r²SCAN with the coupling to phonons gives Hf3ZrO [Cm, monoclinic] an electronic specific heat coefficient γ calculated with r2SCAN of 8.68 mJ/(mol K²). r²SCAN with the coupling to phonons predicts that Li6SrCa6 [Immm, orthorhombic] has an electronic specific heat coefficient γ calculated with r2SCAN of 27.16 mJ/(mol K²). r²SCAN with the coupling to phonons gives Ba3O2Cl [P-3m1, trigonal] an electronic specific heat coefficient γ calculated with r2SCAN of 6.25 mJ/(mol K²). r²SCAN with the coupling to phonons predicts that Ti4BN2 [Cmcm, orthorhombic] has an electronic specific heat coefficient γ calculated with r2SCAN of 7.32 mJ/(mol K²). r²SCAN with the coupling to phonons gives ZrTaC2 [R-3m, rhombohedral] an electronic specific heat coefficient γ calculated with r2SCAN of 4.05 mJ/(mol K²). r²SCAN with the coupling to phonons gives YRe2SiC [Pnma, orthorhombic] an electronic specific heat coefficient γ calculated with r2SCAN of 5.08 mJ/(mol K²). r²SCAN with the coupling to phonons predicts that NdAuGa3 [I4mm] has an electronic specific heat coefficient γ calculated with r2SCAN of 3.61 mJ/(mol K²).